Calculated properties

Y2Ni3Ge in P63/mmc
functional: DFT-r2SCAN
reflectance (450 nm): 53 %
reflectance (550 nm): 53 %
reflectance (633 nm): 55 %
reflectance (650 nm): 55 %